Compound & Symmetry & Method & Result \\
\hline
intermetallic Y$_3$Pd$_2$Cu & P2$_1$/m & r2SCAN meta-GGA & formation energy relative to the convex hull 2 meV/atom; cohesive energy per atom 4.77 eV atom⁻¹; density of states at the Fermi level 0.71 per eV per atom; Sommerfeld constant without mass enhancement 10.02 mJ/(mol K²); D$_{calc}$ 6.80 g/cm³ \\
intermetallic MnRuSn$_4$ & I422 & r2SCAN meta-GGA & formation energy relative to the convex hull 40 meV/atom; cohesive energy per atom 3.83 eV atom⁻¹; density of states at the Fermi level 0.44 per eV per atom; Sommerfeld constant without mass enhancement 6.18 mJ/(mol K²); D$_{calc}$ 8.71 g/cm³; energy of formation including the spin-orbit interaction -0.065 eV atom⁻¹ \\